Simulation summary

HSE predicts that GeMo3O8 (P6_3mc, hexagonal) has a cell volume of 275.0 Å³ and a number of atoms in the cell of 24.